{"formula": "CeRb₃S₈Sm₃", "sg": "R3̄m, rhombohedral", "xc": "r2SCAN+rVV10", "valence-band hole effective mass within the ab plane [m₀]": 1.0, "m*h,∥c [m₀]": 6.0}